First-principles data

- MgNb4VO12 in No. 1: r2SCAN+U Néel point 6.4 K, MFA critical temperature Tc 13 K, Curie–Weiss temperature -11 K, magnon bandwidth 2.3 meV, maximum spin wave speed c_max 1.7 km/s, minimum spin-wave velocity 0.55 km/s
- YAgSi2 in No. 63: DFT (r2SCAN) unscreened plasma frequency 3.77 eV, rms electron group velocity at EF 6.83 ×10⁵ m/s, product of resistivity and mean free path 24.7 ×10⁻¹⁶ Ω m², plasma frequency along the direction where it is lowest 3.57 eV, highest plasma frequency ωp in any direction 4.09 eV, ρλ product along the best axis 22.8 ×10⁻¹⁶ Ω m²
- HfC(100) on ZrSiS(001), coincidence cell 2: r2SCAN+rVV10 separation work 0.584 J/m², shortest interatomic distance across the interface 2.85 Å, ΔΦ (HfC relative to ZrSiS) -0.575 eV
- Hf2WAl3 in No. 166, +1.5% uniaxial strain along [0001]: DFT-PBEsol lowest q = 0 optical phonon frequency ν_opt (minus sign if imaginary) 98.60 cm-1
- C8H12ClNO2 in Cc: r2SCAN+rVV10 electron effective mass me* at 16° from c 3.0 m₀, effective mass of conduction electrons along a direction inclined 16° to the reciprocal lattice vector a* 5.8 m₀
- TaVPt14 in No. 123: DFT (r2SCAN) occupation n_5d per Ta atom 3.7, centroid of the occupied Ta 5d PDOS (EF = 0) -4.08 eV, occupation n_3d per V atom 3.7, centroid of the occupied V 3d PDOS (EF = 0) -2.34 eV, occupation n_5d per Pt atom 8.9, centroid of the occupied Pt 5d PDOS (EF = 0) -3.56 eV
- BaCaLaN2 in No. 10: r2SCAN+rVV10 DOS within ~0.4 eV of EF 0.255 states/eV per atom
- Sr3Ni3Ga4 in No. 160: DFT (r2SCAN) atomic volume 21.3 Å3/atom
- SrAl2H2 in No. 164: DFT (r2SCAN) Sr 4d projected DOS at the Fermi level (states/eV per Sr atom) 0.088, Al 3p projected DOS at the Fermi level (states/eV per Al atom) 0.067, H 1s projected DOS at the Fermi level (states/eV per H atom) 0.002
- K3ErSc2S6 in No. 12: DFT (r2SCAN) (remark: 4f levels left out) theoretical Eg (direct) 2.79 eV
- MgTaSb in No. 129: PET-OMAD-S (machine-learned potential) (remark: doubtful: the cell is unstable against strain in DFT) bulk modulus K 87 GPa
- Fe5Pt4Au in P4/mmm: DFT (r2SCAN) theoretical bandgap 0.00 eV
- Ca2PtIrO6 in No. 12: DFT (r2SCAN) stiffness matrix element C11 237 GPa, stiffness matrix element C12 105 GPa, stiffness matrix element C13 130 GPa, stiffness matrix element C22 390 GPa, stiffness matrix element C23 73.1 GPa, stiffness matrix element C33 350 GPa
- CaLaCuGaO5(14-1) slab in No. 8: DFT (r2SCAN) (remark: may be polar) surface energy σ 1.15 J/m²
- GaAlS3 in Cc, (010) surface, ending in GaS (out of GaAlS3) over AlS2 (out of GaAlS3) and GaAlS3, from the bulk band edges: DFT (r2SCAN) CBM depth below vacuum 3.42 eV
- CsAgF5 in No. 71: DFT (r2SCAN) atomic volume 17.9 Å3/atom